Simulation summary

formula, space group, case, theory, remark, result
BiO6Sr2Ta, Fm-3m, -, HSE06, -, calculated E_gap 3.32 eV
Cl4CsIn, I4_1/a, -, r2SCAN+rVV10, -, ΔE(VB1–VB2) 0.00 eV
ordered Ba0.5Sr0.5O2, C2/m, hole carriers, r2SCAN + spin-orbit coupling, -, "S (900 K, doping 1e+18 cm⁻³) 888 μV K⁻¹; S (900 K, doping 1e+19 cm⁻³) 690 μV K⁻¹; S (900 K, doping 1e+20 cm⁻³) 492 μV K⁻¹; S (900 K, doping 1e+21 cm⁻³) 299 μV K⁻¹"
K4O3Zn, Cc, -, r2SCAN, -, ΔE_f -1.36 eV per atom
InRu2Zr, Fm-3m, -, r2SCAN, -, Ru 4d PDOS per atom integrated over occupied states 7.4; occupied Ru 4d band centre relative to E_F -1.69 eV; Zr 4d PDOS per atom integrated over occupied states 2.9; occupied Zr 4d band centre relative to E_F -2.20 eV; In 5s PDOS per atom integrated over occupied states 1.1; occupied In 5s band centre relative to E_F -6.16 eV
ordered Hf0.5Zr0.5O2, Cmmm, "O-site vacancy, site 4j at 0 0.19 0.5", r2SCAN with HSE06 band edges, further charges may be stable, zero-phonon energy for hole capture at a centre of charge +1 3.46 eV; average phonon energy ⟨ħω⟩ for hole trapping at a defect of charge +1 52 meV; emission peak energy for radiative hole capture in charge state +1 2.42 eV
rhombohedral K2O3Sn2, -, "(01-12) face, terminated by K2O over Sn2O2 and, on the other side, terminated by Sn2O2 over K2O", r2SCAN, -, mean E_surf 0.52 J/m²; energy of the lowest unoccupied surface state below the CBM 0.65 eV; mean tensile surface stress averaged over in-plane directions 0.3 N/m
Ba3Ge2O8Sr, P-3m1, -, r2SCAN, -, rigidity modulus 28.2 GPa; Young's modulus E 75.1 GPa; Poisson coefficient 0.33; ρ_calc 5.41 g cm⁻³; bulk modulus of elasticity 74.1 GPa; universal anisotropy factor A_U 2.9
film of cubic carbon(100) on Ba2NF(10-14), -, -, r2SCAN+rVV10, -, minimum atom–atom distance between film and substrate 1.27 Å
Hf3InV8, R3m, -, r2SCAN, -, "volume dependence of the magnetic moment, ∂ln m/∂ln V 4.11; bulk modulus of elasticity 112 GPa"
AlMn2Ta, Fm-3m, "(111) face, terminated by a half-occupied layer of Mn over Ta", r2SCAN, -, work function Φ 4.05 eV
BaO4SiSr, P2_1/m, -, r2SCAN shifted to the HSE06 gap, -, index of refraction along b at a wavelength of 589 nm 1.73; refractive index at 589 nm in a direction 37° from the a axis 1.74; 589 nm refractive index for polarization 17° off the c-axis 1.76
C10H14N2O4Se, P21, -, r2SCAN+rVV10, -, V/N 8.9 Å^3/atom
Mg3Pd2Si, C2/m, -, r2SCAN, -, compression modulus 73 GPa
Al4Mn2O18Si5, Cccm, -, r2SCAN+U, -, mean local plus induced spin moment per Mn atom 5 μ_B
BaMg2Sb2, P-3m1, -, HSE06 + spin-orbit coupling, -, undoped conductivity σ divided by scattering time τ at 600 K 0.00011 ×10¹⁸ per Ω m s; undoped conductivity σ divided by scattering time τ at 900 K 0.0088 ×10¹⁸ per Ω m s